formula; space group; method; result
GaAgZr4; I422; r²SCAN; "volume of the conventional unit cell 249.4 Å³; number of atoms in the cell 12"
RuCuP; F-43m; HSE12; "volume of the conventional unit cell 158.8 Å³; number of formula units Z 4"
bct indium; -; PET-OMat-S (machine-learned potential); "volume of the conventional unit cell 54.92 Å³; number of atoms in the cell 2"
ZnMg2O3; Cmcm; HSE06; "volume of the conventional unit cell (Z = 4) 226.6 Å³; volume per atom 9.440 Å³"
SnPd2Sr; C2/m; PET-MAD-S 1.6 (machine-learned potential); volume of the conventional unit cell (8 atoms) 191.8 Å³
tetragonal strontium zirconate; -; rigid-ion Morse (force field); "volume of the conventional unit cell 282.4 Å³; number of formula units Z 4"
BiCa3PO8; R3m; MACE-MPA-0 (machine-learned potential); "volume of the conventional unit cell (hexagonal axes) 559.7 Å³; number of atoms in the cell 39"
BaSnF6 (barium hexafluorostannate); R-3; SevenNet-l3i5 (machine-learned potential); "volume of the conventional unit cell (hexagonal axes) 520.6 Å³; number of formula units Z 3"
Zr2Sr2N5; P4/mmm; r²SCAN; "volume of the conventional unit cell 147.9 Å³; number of atoms in the cell 9"
TiTl2Cl2Br4; C2/m; r²SCAN; volume of the conventional unit cell (18 atoms) 532.9 Å³
beta-GaCo; -; HSE06; volume of the conventional unit cell (2 atoms) 22.86 Å³
ScCuBaSe3; Cmcm; r²SCAN; volume of the conventional unit cell (Z = 4) 579.6 Å³
NiTi6C4; Cmcm; r²SCAN; "volume of the conventional unit cell 508.6 Å³; number of formula units Z 4"
C2H8BiGeNS4; P21; r2SCAN+rVV10; "volume of the conventional unit cell 465.5 Å³; number of formula units Z 2"
SnMg4La5; P4/mmm; r²SCAN; "volume of the conventional unit cell 315.2 Å³; number of formula units Z 1; volume per atom 31.52 Å³"
NiCo2IrSi8; C2/m; MACE-MPA-0 (machine-learned potential); "volume of the conventional unit cell 328.7 Å³; number of atoms in the cell 24"
HgCd3Se4; P-43m; r²SCAN; volume of the conventional unit cell (8 atoms) 232.2 Å³
α-cristobalite silica; -; non-SCC DFTB (tight binding); "volume of the conventional unit cell 162.2 Å³; number of formula units Z 4; volume per atom 13.52 Å³"
Sn2Pb5Te7; Immm; PET-MAD-S 1.6 (machine-learned potential); "volume of the conventional unit cell 963.7 Å³; number of atoms in the cell 28; volume per atom 34.42 Å³"
Cs2CuIr(CN)6; Fm-3m; r2SCAN+rVV10; "volume of the conventional unit cell 1211 Å³; number of atoms in the cell 64"
Sn2H2Cl4; P2_1/c; r2SCAN+D3(BJ); "volume of the conventional unit cell 403.9 Å³; number of formula units Z 2"
VCo3Be2; Cmcm; r²SCAN; volume of the conventional unit cell (Z = 4) 229.4 Å³
TiOSe; F-43m; PBE; volume of the conventional unit cell (Z = 4) 189.1 Å³
Ta2HfC3; Immm; PET-OMAD-S (machine-learned potential); volume of the conventional unit cell (Z = 2) 135.6 Å³
Mg5HgS3Se3; P3m1; PET-OMat-S+D3(BJ) (machine-learned potential); volume of the conventional unit cell (12 atoms) 295.5 Å³
Pb2Rb2S3; C2/m; PBE; "volume of the conventional unit cell 1050 Å³; number of formula units Z 4"
ZnCd2PbSe4; Cm; HSE06; "volume of the conventional unit cell 947.3 Å³; number of atoms in the cell 32"
Ir2B; Fm-3m; PBE; volume of the conventional unit cell (12 atoms) 151.1 Å³
AgCsO; Cmcm; r2SCAN+rVV10; volume of the conventional unit cell (Z = 4) 303.0 Å³
AlInP2; P-4m2; GFN1-xTB (tight binding); "volume of the conventional unit cell 95.01 Å³; number of formula units Z 1"
CoPdAg2In; P3m1; HSE06; "volume of the conventional unit cell (Z = 1) 93.45 Å³; volume per atom 18.69 Å³"
Hg4TeSO8; P2; rev-vdW-DF2; volume of the conventional unit cell (14 atoms) 256.4 Å³